Computed values

GFN1-xTB (tight binding) gives ordered In0.5Al0.5P0.75As0.25 in R3m (+1.5% (0001) biaxial strain) a softest optical mode frequency at q = 0 (negative if unstable) of 23.92 cm⁻¹. MACE-MPA-0 (machine-learned potential) gives Fe2CoNi9 in P4/mmm (remark: without LO-TO splitting) a top zone-centre optical mode of 266 cm⁻¹. DFT-HSE06 predicts that LaBiO4 in I41/a has a theoretical band gap of 2.73 eV. DFT-HSE06 gives Sr2F5 in Ibam a theoretical band gap of 0.00 eV. DFT-HSE06 predicts that Ga5AlAs6 in C222 has a theoretical minimum vertical band gap of 1.519 eV and a direction-averaged hole mass m_h (harmonic mean) of 0.154 mₑ. PBEsol+DMFT gives Pt2FePd5 in I4/mmm a largest paramagnetic-state d-shell local moment at long times of 3.104 Bohr magnetons and a largest instantaneous d-shell magnetic moment of 3.206 Bohr magnetons. r²SCAN+rVV10 gives C8H13Br2NO4 in P21 a NN C–H separation of 1.08 angstrom, a NN O–N separation of 1.22 angstrom, a NN C–O separation of 1.40 angstrom, a NN C–C separation of 1.51 angstrom and a NN C–Br separation of 1.98 angstrom. DFT-r2SCAN predicts that the Co 2p core level of Co4Pt in I4/m (reference: CoTe2, in space group 164) has a binding energy relative to the Fermi level of 778.35 eV, a core-level binding energy shift of 0.29 eV, an initial-state contribution to the core-level shift of 1.03 eV and a core-hole screening contribution to the binding energy shift of -0.74 eV. DFT-PBEsol gives Mg5Zn2O7 in I4/mmm (external pressure of 2.5 GPa) a softest optical mode frequency at q = 0 (negative if unstable) of 95.61 cm⁻¹, a Tr(κ_L)/3 at room temperature of 19.19 W/mK, a lattice contribution to the thermal conductivity normal to the c axis at room temperature of 21.72 W/mK and a directionally averaged lattice thermal conductivity at room temperature without isotope scattering of 19.84 W/mK. r²SCAN+U gives Cu2NiF9 in C2 an electric field gradient V_zz at Cu of 0.81 ×10²¹ V/m², an EFG asymmetry parameter η at the Cu site of 0.13, a magnitude of the Cu quadrupole coupling constant of 4.32 MHz, a frequency of the uppermost Cu NQR line of 2.17 MHz, an electric field gradient V_zz at Ni of -15.6 ×10²¹ V/m² and an EFG asymmetry parameter η at the Ni site of 0.18. r²SCAN with spin–orbit coupling gives BaSe2 in C2/c (remark: The undoped crystal's own electrons and holes change the coefficient by 10 μV/K or more up to 10¹⁹ per cm³ at 900 K, and the second set's often at heavier doping and lower temperature too. Those values, of which some even have their sign reversed, hang on the gap, and on giving electrons and holes the same relaxation time. r2SCAN usually makes a gap too narrow. HSE06 gives these bands a gap of 1.58 eV) a thermopower S (undoped, T = 600 K) of -746 μV/K and a thermopower S (undoped, T = 900 K) of -550 μV/K. AM05 gives the neutral point defect V_Y (18-fold site) in YNi2Al3 in P6/mmm (supercell size: 36 atoms, reference: pure elements) (remark: doubtful: it includes the strain energy of another functional's geometry) a formation enthalpy of 4.42 eV. DFT-PBEsol gives Mo2P3 in P-6m2 a mean atomic volume of 15.2 A^3/atom. DFT-r2SCAN predicts that Na2PuHfS4 in P2/m has a formation energy per atom of -1.79 eV atom⁻¹. DFT-r2SCAN gives Fe3Ni3Si2 in Pmmm a shear modulus G of 78.6 GPa, a Young's modulus E of 209 GPa, a Poisson's coefficient ν of 0.33, a volumetric mass density of 7.55 g cm⁻³, a modulus of hydrostatic compression of 200 GPa and an A^U of 1.4. DFT-r2SCAN gives V2AuN in R-3m an average volume of vanadium atoms by Bader partitioning of 9.3 Å³, an average volume of gold atoms by Bader partitioning of 21.0 Å³ and an average volume of nitrogen atoms by Bader partitioning of 9.8 Å³. DFT-PBEsol gives Ba2NbS2Se2 in I4/mmm (remark: without LO-TO splitting) a top zone-centre optical mode of 383 cm⁻¹. DFT-r2SCAN gives Ti5Si2As2 in Cmce an average net Bader charge per Ti atom of 1.28 e, an average net Bader charge per Si atom of -1.59 e and an average net Bader charge per As atom of -1.60 e. r²SCAN+rVV10 predicts that Nb2F13 in P-1 has an average volume of niobium atoms by Bader partitioning of 8.8 Å³ and an average volume of fluorine atoms by Bader partitioning of 14.1 Å³. DFT-r2SCAN gives CaRuIr2Ga4 in R-3m a magnitude of the Ru quadrupole coupling constant of 29.2 MHz and a frequency of the uppermost Ru NQR line of 8.75 MHz. DFT-r2SCAN predicts that K4SrU3O12 in Im-3m has a formation energy per atom of -3.04 eV atom⁻¹. r²SCAN+D3(BJ)-ATM predicts that BiTaSe4 in I41/a has a formation energy per atom of -0.44 eV atom⁻¹. DFT-r2SCAN gives Ti2Rh2Au in P4/mbm a reflectivity at 450 nm of 51 %, a reflectivity at 550 nm of 53 %, a reflectivity at 633 nm of 53 % and a reflectivity at 650 nm of 52 %. DFT-r2SCAN predicts that La17GdO24Cl6 in P1 (remark: the magnetic order is undecided) has a largest site-resolved magnetic moment of 6.81 Bohr magnetons, a μ_0M_s of 0.08 T and a min(E_non-FM) − E_FM of 0.0 meV per magnetic atom. DFT-r2SCAN gives the (0001) surface of YIr3 in R-3m an E_vac − E_F of 2.99 eV. DFT-r2SCAN gives Mg2ZnSn2 in Ibam an ε_1 at 633 nm of 4.4 and an imaginary part of the dielectric function at 633 nm of 26. r²SCAN with HSE06 band edges predicts that Ga on Cu's site in CuGa2AsSe2 in I-4m2 has an E(2+/+) - E_VBM of 0.85 eV, an E_CBM - E(2+/+) of 0.03 eV, an E(+/0) - E_VBM of 0.88 eV and an E_CBM - E(+/0) of 0.01 eV. DFT-r2SCAN predicts that ScHf2AuN in P4/mmm has an average volume of scandium atoms by Bader partitioning of 10.5 Å³, an average volume of hafnium atoms by Bader partitioning of 14.6 Å³, an average volume of gold atoms by Bader partitioning of 32.0 Å³ and an average volume of nitrogen atoms by Bader partitioning of 12.1 Å³. r²SCAN+U predicts that Mn2CrO4 in C2/c has an electric field gradient V_zz at Cr of -1.76 ×10²¹ V/m², an EFG asymmetry parameter η at the Cr site of 0.33, a magnitude of the Cr quadrupole coupling constant of 6.40 MHz and a frequency of the uppermost Cr NQR line of 3.26 MHz. r²SCAN+rVV10 with HSE06 band edges gives the point defect Eu_Sn in Cs2Sn(NH2)6 in P-3 (remark: further charges may be stable) a no-phonon line energy for electron trapping by the defect in charge state 0 of 2.63 eV, a relaxation energy E_rel (electron capture, initial charge 0) of 0.45 eV, an average phonon energy for electron capture in charge state 0 of 57 meV, a classical electron capture barrier ΔE_b (initial charge 0) of 2.67 eV, a photoluminescence peak energy for radiative recombination of a conduction-band electron with the defect in charge state 0 of 2.18 eV and a spectral width of the emission at room temperature (e⁻ capture, initial q = 0) of 0.42 eV. DFT-r2SCAN gives Ru3Sn7 in Im-3m a formation energy per atom of -0.16 eV atom⁻¹. DFT-r2SCAN gives ScNbIr2Bi2 in Pmn21 (300 K) a κ_L ∥ a (within one 100 nm grain) of 4.9 W/mK, a phonon thermal conductivity in the b direction inside one 100 nm grain of 4.1 W/mK and a c-axis lattice thermal conductivity of a single 100 nm grain of 4.9 W/mK.